- MgMn2Hg2Te5 (Cm, #8): DFT (r2SCAN) mean Mn-site bond distance (CN = 4) 2.747 angstrom